Simulation summary

NdSF in P4/nmm, interstitial F; HSE06 (remark: 4f levels left out); transition level above valence band (+1/-1): 1.81 eV; transition level below conduction band (+1/-1): 0.35 eV